Q: What does HSEsol give for TiNb₂Mo₉ (space group Immm)?
A: The unit-cell volume is 370.5 Å³ and the number of atoms in the cell is 24.

Task: estimate the DFT (r2SCAN) result for RhCu₇ (space group P-6m2).
Answer: unit cell volume 104.4 Å³ and number of formula units Z 1

Task: estimate the DFT-PBE result for CaIr2Al2 (space group P4/nmm).
Answer: unit cell volume 184.1 Å³ and number of atoms in the cell 10

Q: What does DFT (r2SCAN) give for Sc₄Ru₃Ga (space group Im-3m)?
A: The unit cell volume is 269.0 Å³, the number of formula units Z is 2 and the volume per atom is 16.81 Å³.

Q: What does DFT (r2SCAN) give for Mg₂ZnSb₂ (space group P3m1)?
A: The unit cell volume (Z = 1) is 123.6 Å³.

Q: What does DFT-PBEsol give for CaLaIrZn (space group Amm2)?
A: The unit cell volume (Z = 2) is 189.7 Å³.

Task: estimate the PET-OMat-S (machine-learned potential) result for Co3Si (space group Pmmn).
Answer: unit cell volume 85.35 Å³ and number of atoms in the cell 8

Q: What does MS-PBEl give for LiRu3C (space group Pm-3m)?
A: The unit cell volume (5 atoms) is 63.21 Å³ and the volume per atom is 12.64 Å³.

Task: estimate the r2SCAN+SOC result for cesium tin fluoride (space group R3c).
Answer: unit cell volume (hexagonal axes, 30 atoms) 699.8 Å³

Task: estimate the CHGNet 0.3.0 (machine-learned potential) result for CdTaVO₆ (space group Cm).
Answer: conventional cell volume (Z = 2) 234.8 Å³ and volume per atom 13.04 Å³

Q: What does optB88-vdW give for Ba₂AuP (space group R3m)?
A: The unit cell volume (hexagonal axes, Z = 3) is 427.6 Å³ and the volume per atom is 35.63 Å³.

Q: What does r2SCAN+rVV10 give for C₁₄H₈Cu₂N₁₄ (space group P2₁/c)?
A: The unit cell volume is 938.6 Å³, the number of atoms in the cell is 76 and the volume per atom is 12.35 Å³.

Q: What does DFT (r2SCAN) give for MnCu₃ (space group I4/mmm)?
A: The unit cell volume is 98.00 Å³ and the number of formula units Z is 2.

Q: What does GFN1-xTB (tight binding) give for hexagonal diamond tin?
A: The cell volume V is 138.1 Å³ and the number of atoms in the cell is 4.

Task: estimate the r2SCAN+rVV10 result for BP (space group P-6m2).
Answer: conventional cell volume (Z = 2) 65.27 Å³ and volume per atom 16.32 Å³

Task: estimate the rMS-RPBEl result for Cu2In (space group Fd-3m).
Answer: unit cell volume (24 atoms) 353.7 Å³ and volume per atom 14.74 Å³

Q: What does DFT (r2SCAN) give for Nb₂AuC (space group R3m)?
A: The unit cell volume (hexagonal axes) is 179.5 Å³ and the number of formula units Z is 3.

Q: What does optB86b-vdW give for AgBiP2Se6 (space group R3)?
A: The conventional cell volume (hexagonal axes) is 764.4 Å³ and the number of atoms in the cell is 30.

Task: estimate the DFT-PBEsol result for Ti₅Ru₄Pd (space group P4/mmm).
Answer: volume of the conventional unit cell 143.6 Å³, number of atoms in the cell 10 and volume per atom 14.36 Å³

Q: What does DFT-PBEsol give for LuYPd₄Al₂ (space group P-6m2)?
A: The conventional cell volume (8 atoms) is 143.7 Å³.

Task: estimate the PET-OMat-S (machine-learned potential) result for Al₂NP (space group R-3m).
Answer: volume of the conventional unit cell (hexagonal axes) 143.9 Å³ and number of atoms in the cell 12

Task: estimate the DFT (r2SCAN) result for C15 CaPt₂ (space group Fd-3m).
Answer: unit cell volume (24 atoms) 449.4 Å³ and volume per atom 18.72 Å³

Q: What does DFT (r2SCAN) give for La2Hf2O5S2 (space group I4/mmm)?
A: The conventional cell volume (Z = 2) is 390.9 Å³.

Q: What does HISS give for Al₂AsP (space group P-4m2)?
A: The cell volume V is 85.79 Å³, the number of atoms in the cell is 4 and the volume per atom is 21.45 Å³.